Computed values

Calculations on GeAs2Te4 (#160) with r²SCAN+rVV10 yield a volume of the unit cell (hexagonal axes, Z = 3) of 583.0 Å³.
With r²SCAN+rVV10, we obtain for ScAs2I9 (#1) a volume of the conventional unit cell (24 atoms) of 897.4 Å³ and a volume per atom of 37.39 Å³.
With PBE+D3, we obtain for Cu2GaAlO4 (#10) a unit cell volume of 85.68 Å³ and a number of formula units Z of 1.
Calculations on double perovskite Cs2AgGaBr6 (#225) with r²SCAN+rVV10 yield a cell volume V of 1235 Å³, a number of atoms in the cell of 40 and a volume per atom of 30.87 Å³.
With SevenNet-l3i5 (machine-learned potential), we obtain for ordered LiIn0.5Ga0.5SeTe (#5) a cell volume V (16 atoms) of 463.6 Å³.
With r2SCAN, we obtain for Zr3Ta6BC2 (#12) a unit-cell volume (24 atoms) of 396.9 Å³.
Calculations on alpha-quartz germanium(IV) oxide (#152) with PBE yield a unit cell volume (Z = 3) of 129.3 Å³ and a volume per atom of 14.37 Å³.
Calculations on Na3CdTcO6 (#5) with r2SCAN yield a volume of the conventional unit cell of 288.4 Å³, a number of atoms in the cell of 22 and a volume per atom of 13.11 Å³.
Calculations on Sc5ZrP6 (C2/m) with PBEsol yield a cell volume (24 atoms) of 432.2 Å³.
Calculations on CdInGa4 (#119) with r2SCAN yield a volume of the conventional unit cell of 250.5 Å³, a number of atoms in the cell of 12 and a volume per atom of 20.88 Å³.
Calculations on C15 YIr2 with PET-OMat (a learned potential that was trained on PBE), at its own relaxed structure and not DFT's yield a unit cell volume (24 atoms) of 435.4 Å³.
Calculations on LuScO2 (R-3m) with PET-OMat-S (machine-learned potential) yield a unit cell volume (hexagonal axes, 12 atoms) of 190.3 Å³.